{"formula": "Ni2SiO4", "sg": "Fd-3m", "case": "+0.8% biaxial strain in the (110) plane", "xc": "rigid-ion Morse (force field)", "lowest optical phonon at the zone centre (negative if imaginary) [cm⁻¹]": 153.2}
{"formula": "ZnC4H4SeS3", "sg": "P1, triclinic", "xc": "r2SCAN", "lowest optical phonon at the zone centre (negative if imaginary) [cm⁻¹]": 46.46, "mean electronic relative permittivity": 3.656, "long-wavelength refractive index (mean over directions)": 1.912}
{"formula": "Y2CoRu3P4", "sg": "C222, orthorhombic", "case": "biaxially strained by -1% in the (001) plane", "xc": "PBEsol", "lowest optical phonon at the zone centre (negative if imaginary) [cm⁻¹]": 114.7}
{"formula": "VNi", "sg": "P4/mmm, tetragonal", "xc": "PET-OMat-S (machine-learned potential)", "lowest optical phonon at the zone centre (negative if imaginary) [cm⁻¹]": 202.2}
{"formula": "bismuthinite (Bi2S3)", "sg": "Pnma, orthorhombic", "case": "biaxially strained by +1.5% in the (100) plane", "xc": "rVV10", "lowest optical phonon at the zone centre (negative if imaginary) [cm⁻¹]": 14.44}
{"formula": "W4S5Se3", "sg": "P3m1", "case": "at 1.5 GPa", "xc": "r2SCAN+D3(BJ)", "lowest optical phonon at the zone centre (negative if imaginary) [cm⁻¹]": 19.87}
{"formula": "TaCr2Mn", "sg": "F-43m", "case": "+1.2% biaxial strain in the (111) plane", "xc": "HSE06", "lowest optical phonon at the zone centre (negative if imaginary) [cm⁻¹]": 200.4}
{"formula": "Mo3S5Se", "sg": "R3, rhombohedral", "xc": "r2SCAN+rVV10", "lowest optical phonon at the zone centre (negative if imaginary) [cm⁻¹]": 76.55}
{"formula": "HgZn4S2Te3", "sg": "R3m, rhombohedral", "xc": "MACE-MPA-0 (machine-learned potential)", "lowest optical phonon at the zone centre (negative if imaginary) [cm⁻¹]": 18.96}
{"formula": "In3Ga5Se5S3", "sg": "P3m1, trigonal", "case": "biaxially strained by -0.75% in the (0001) plane", "xc": "HSE06+D3(BJ)", "lowest optical phonon at the zone centre (negative if imaginary) [cm⁻¹]": 15.44}
{"formula": "AgIn3As2Te2", "sg": "P-4m2", "xc": "PBEsol", "lowest optical phonon at the zone centre (negative if imaginary) [cm⁻¹]": 27.77}
{"formula": "TaS", "sg": "P63/mmc, hexagonal", "xc": "SevenNet-0 (machine-learned potential)", "lowest optical phonon at the zone centre (negative if imaginary) [cm⁻¹]": 94.83}